| Crystal | Space group | Theory | Result |
|---|---|---|---|
| BaPdAs | P6_3/mmc, #194 | r²SCAN+rVV10 | unit-cell volume 154.6 Å³; number of formula units Z 2 |
| MgGa2SiP4 | I-42m, #121 | r2SCAN | unit-cell volume 329.4 Å³; number of atoms in the cell 16 |
| La5CdSi2 | I4/mcm, #140 | r2SCAN | unit-cell volume 976.3 Å³; number of atoms in the cell 32 |
| InGa5Al2As8 | C2, #5 | r2SCAN | unit-cell volume 750.3 Å³; number of atoms in the cell 32 |
| Si2GeP4 | P21/m | PBE | unit-cell volume 315.5 Å³; number of atoms in the cell 14 |
| La4Ru4SnGeSi2 | I4mm, #107 | HSE12 | unit-cell volume 541.2 Å³; number of formula units Z 2 |
| spinel tin nitride | Fd-3m, #227 | revPBE+D3(BJ) | unit-cell volume (56 atoms) 750.1 Å³; volume per atom 13.40 Å³ |
| ZrRuSi | Pnma | r2SCAN | unit-cell volume (12 atoms) 193.4 Å³; volume per atom 16.12 Å³ |